DFT results

Formula, Symmetry, experimental value, Method, Theoretical min. direct gap (incl. SOC) [eV]
K3LaY2Te6, C2/m, -, r2SCAN+rVV10, 2.10
MgScNpO6, "P-31c, No. 163", -, r2SCAN, 0.95
LiPbInO4, "Imma, No. 74", -, r2SCAN, 1.69
LiSrAlSb2, "P3m1, No. 156", -, r2SCAN+rVV10, 0.08
In2Te3, "Imm2, No. 44", In2Te3 (F-43m): smallest direct gap = 1.14 eV (298 K), r2SCAN+rVV10, 0.53
CsSnSbI6, "P312, No. 149", -, r2SCAN+rVV10, 1.98
Ca4Al6PoO12, "I-43m, No. 217", -, r2SCAN, 2.71
Ba5SiBi2, "Pnma, No. 62", -, r2SCAN+rVV10, 0.51
ordered Mg0.2Zn0.8Te, "P3m1, No. 156", -, r2SCAN+rVV10, 1.56
TlBi2O4Br, "P4/mmm, No. 123", -, r2SCAN, 2.27
KAcTe4, "P4/nbm, No. 125", -, r2SCAN+rVV10, 1.29
Pb3V2O8, P21/c, -, r2SCAN, 3.12